Simulation summary

- NiPS (space group Pbcn): r²SCAN+rVV10 computed slope of the minimum direct gap vs. ln(V/V0) 3.75 eV, B 51.9 GPa
- Na3SnSi3O9F (space group C2/m, monoclinic): r²SCAN computed slope of the minimum direct gap vs. ln(V/V0) -5.42 eV, B 71.7 GPa